First-principles data

Co3Ir [P-6m2] by PBEsol -> density of states within about 0.4 eV of the Fermi energy 1.184 states/eV per atom, spin polarisation of the electronic states near the Fermi level -12.46 %, max. Γ phonon freq. (computed cell) 296.4 cm⁻¹, max. atomic spin moment m_s 1.704 μB
ScAuGa [P6_3/mmc, No. 194], neutral antisite Ga on the Sc sublattice, 36-atom supercell by r2SCAN -> density of states within about 0.4 eV of the Fermi energy 0.479 states/eV per atom
CaLa2CSn [P4/mmm, No. 123] by vdW-DF-C09 -> density of states within about 0.4 eV of the Fermi energy 0.333 states/eV per atom
Cr3Ni [Pm-3n, No. 223], substitutional Au impurity at the Ni site, 1/8 substitution by r2SCAN+rVV10 -> density of states within about 0.4 eV of the Fermi energy 1.286 states/eV per atom
Au5Cu4Ge2Sb [P3m1, No. 156] by r2SCAN -> density of states within about 0.4 eV of the Fermi energy 0.340 states/eV per atom
Hf5Zn [P4/mmm] by optB88-vdW -> density of states within about 0.4 eV of the Fermi energy 1.140 states/eV per atom
ZrTiSeTe3 [Pm, No. 6] by LDA -> density of states within about 0.4 eV of the Fermi energy 0.449 states/eV per atom
Zr3ScAu4 [I4mm] by revTPSS -> density of states within about 0.4 eV of the Fermi energy 0.692 states/eV per atom
Ta2Ti2WRu3 [P4mm, No. 99], 2/2 superlattice by HISS+SOC -> density of states within about 0.4 eV of the Fermi energy 0.247 states/eV per atom
Hf2Se3Te [C2/m, No. 12], substitutional Bi impurity at the Te site, 1/4 substitution by rVV10 (remark: doubtful: it relaxed to a cell whose proportions differ from the given one's by over 8%) -> density of states within about 0.4 eV of the Fermi energy 0.253 states/eV per atom
V3Al [P4/mmm, No. 123] by PBEsol -> density of states within about 0.4 eV of the Fermi energy 0.862 states/eV per atom
TaWSSe3 [P-3m1, No. 164] by rev-vdW-DF2 -> density of states within about 0.4 eV of the Fermi energy 0.334 states/eV per atom
Pd3Au12In [P4/mmm, No. 123], neutral antisite In on the Pd sublattice (site 1 of 2), 32-atom supercell by r2SCAN -> density of states within about 0.4 eV of the Fermi energy 0.328 states/eV per atom
KV2Br6 [P-31m], spins ferromagnetic by SOGGA -> density of states within about 0.4 eV of the Fermi energy 0.706 states/eV per atom, spin polarisation of the electronic states near the Fermi level 100 %, max. atomic spin moment m_s 2.287 μB
Hf2Ga2Al [P4/mbm, No. 127], neutral vacancy on the Ga sublattice, 40-atom supercell by TM -> density of states within about 0.4 eV of the Fermi energy 0.473 states/eV per atom
PtAu3 [Pmm2, No. 25], neutral vacancy on the Au sublattice (site 1 of 3), 32-atom supercell by r2SCAN -> density of states within about 0.4 eV of the Fermi energy 0.417 states/eV per atom